[vdW-DF2] silane (I-43m, cubic): unit cell volume = 137.7 Å³, number of formula units Z = 2
[PBE] TaCoGe (Pnma, orthorhombic): unit cell volume (Z = 4) = 169.4 Å³